C15H15F3O (P21) was studied in r2SCAN+rVV10, where its energy above hull (E$_{hull}$) equals 232 meV per atom, its cohesion energy equals 4.86 eV/atom and its mass density equals 1.43 g cm⁻³.
Within r2SCAN+rVV10, C$_{4}$H$_{4}$N$_{6}$S$_{4}$Zn (P2$_{1}$2$_{1}$2$_{1}$, orthorhombic) is found to have an energy above hull (E$_{hull}$) of 215 meV per atom, a cohesion energy of 4.38 eV/atom and a mass density of 2.20 g cm⁻³.
LiMo4O6(PO4)4 (P-1) was studied in r2SCAN+U, where its energy above hull (E$_{hull}$) equals 14 meV per atom and its mass density equals 3.51 g cm⁻³.
In experiments on Lu2O3 (phase not stated), the density is 9.42 g/cm³ (cubic). Within r²SCAN, lutetium sesquioxide (R$\bar{3}$c, rhombohedral) is found to have an energy above hull (E$_{hull}$) of 44 meV per atom, a cohesion energy of 7.25 eV/atom and a mass density of 9.72 g cm⁻³.
Fr$_{5}$Br$_{2}$Cl$_{3}$ (C2/m, monoclinic) was studied in r2SCAN+rVV10, where its energy above hull (E$_{hull}$) equals 81 meV per atom, its mass density equals 4.95 g cm⁻³ and its formation enthalpy with spin-orbit coupling equals -2.077 eV/atom.
Within r2SCAN+rVV10, Cd$_{2}$GeSe$_{4}$ (I$\bar{4}$, tetragonal) is found to have an energy above hull (E$_{hull}$) of 0.0 meV per atom, a cohesion energy of 3.06 eV/atom and a mass density of 5.51 g cm⁻³.
Within r2SCAN+U, CoTe2O5 (Pbcn) is found to have an energy above hull (E$_{hull}$) of 25 meV per atom, a mass density of 5.57 g cm⁻³ and a formation enthalpy with spin-orbit coupling of -1.198 eV/atom.
Within r2SCAN+rVV10, Ag$_{2}$RbTeBr$_{8}$ (P$\bar{1}$, triclinic) is found to have an energy above hull (E$_{hull}$) of 57 meV per atom, a cohesion energy of 2.42 eV/atom, a mass density of 4.71 g cm⁻³ and a formation enthalpy with spin-orbit coupling of -0.621 eV/atom.
Within r²SCAN, HfAg$_{2}$KF$_{8}$ (P$\bar{1}$, triclinic) is found to have an energy above hull (E$_{hull}$) of 77 meV per atom, a cohesion energy of 4.37 eV/atom, a mass density of 5.09 g cm⁻³ and a formation enthalpy with spin-orbit coupling of -2.703 eV/atom.
Within r2SCAN+rVV10, DyAl3Cl12 (P3112) (remark: 4f levels left out) is found to have an energy above hull (E$_{hull}$) of 39 meV per atom and a mass density of 2.36 g cm⁻³.
VBaRbF$_{6}$ (P3m1, trigonal) was studied in r2SCAN+U, where its energy above hull (E$_{hull}$) equals 0.0 meV per atom and its mass density equals 4.82 g cm⁻³.
Within r2SCAN+rVV10, Pt$_{3}$P$_{2}$S$_{8}$ (P$\bar{3}$m1, trigonal) is found to have an energy above hull (E$_{hull}$) of 53 meV per atom, a cohesion energy of 4.21 eV/atom, a mass density of 4.88 g cm⁻³ and a formation enthalpy with spin-orbit coupling of -0.337 eV/atom.
Th$_{3}$CeSr$_{4}$P$_{8}$ (R$\bar{3}$m, rhombohedral) was studied in r2SCAN+rVV10, where its energy above hull (E$_{hull}$) equals 1 meV per atom, its cohesion energy equals 5.32 eV/atom, its mass density equals 5.47 g cm⁻³ and its formation enthalpy with spin-orbit coupling equals -1.597 eV/atom.
When Cr2S3 (phase not stated) is measured, the cohesive energy is 4.05 eV per atom (heats of formation). When Cr2S3 (rhombohedral, R-3) is measured, the density is 3.77 g/cm³. chromic sulfide (R$\bar{3}$c, rhombohedral) was studied in r²SCAN, where its energy above hull (E$_{hull}$) equals 7 meV per atom, its cohesion energy equals 4.20 eV/atom and its mass density equals 3.89 g cm⁻³.
TlCeCdBr6 (P-31c) was studied in r2SCAN+U, where its energy above hull (E$_{hull}$) equals 41 meV per atom and its mass density equals 4.61 g cm⁻³.
Within r²SCAN, HgPbRb$_{2}$O$_{4}$ (C2, monoclinic) is found to have an energy above hull (E$_{hull}$) of 35 meV per atom, a cohesion energy of 3.11 eV/atom, a mass density of 6.76 g cm⁻³ and a formation enthalpy with spin-orbit coupling of -1.071 eV/atom.
Within r2SCAN+rVV10, SnCaSeS (Pmm2, orthorhombic) is found to have an energy above hull (E$_{hull}$) of 82 meV per atom, a cohesion energy of 4.26 eV/atom, a mass density of 4.43 g cm⁻³ and a formation enthalpy with spin-orbit coupling of -1.394 eV/atom.
Measurements on KO2 (I4/mmm) find a density of 2.16 g/cm³ (298 K). Within r²SCAN, potassium hyperoxide (P2$_{1}$/c, monoclinic) is found to have an energy above hull (E$_{hull}$) of 0.0 meV per atom, a cohesion energy of 3.12 eV/atom and a mass density of 2.34 g cm⁻³.
Within r²SCAN, Mo$_{2}$InBi$_{3}$O$_{12}$ (C2/c, monoclinic) is found to have an energy above hull (E$_{hull}$) of 0.0 meV per atom, a cohesion energy of 4.86 eV/atom, a mass density of 7.27 g cm⁻³ and a formation enthalpy with spin-orbit coupling of -1.738 eV/atom.
Within r²SCAN, La$_{2}$PN (P2/c, monoclinic) is found to have an energy above hull (E$_{hull}$) of 100 meV per atom, a cohesion energy of 5.59 eV/atom and a mass density of 5.45 g cm⁻³.
Within r2SCAN+U, Mn$_{2}$Ni$_{6}$PbTe$_{3}$O$_{18}$ (P6$_{3}$/m, hexagonal) is found to have an energy above hull (E$_{hull}$) of 0.0 meV per atom, a mass density of 6.72 g cm⁻³ and a formation enthalpy with spin-orbit coupling of -1.397 eV/atom.
Within r2SCAN+rVV10, RbBBr$_{4}$ (Pmn2$_{1}$, orthorhombic) is found to have an energy above hull (E$_{hull}$) of 16 meV per atom, a cohesion energy of 3.24 eV/atom and a mass density of 3.57 g cm⁻³.
Within r2SCAN+U, Ba2CrF6 (Cmce) is found to have an energy above hull (E$_{hull}$) of 34 meV per atom and a mass density of 5.17 g cm⁻³.
Within r2SCAN+rVV10, C$_{16}$H$_{17}$NO$_{3}$S$_{2}$ (P$\bar{1}$, triclinic) is found to have an energy above hull (E$_{hull}$) of 191 meV per atom, a cohesion energy of 4.85 eV/atom and a mass density of 1.51 g cm⁻³.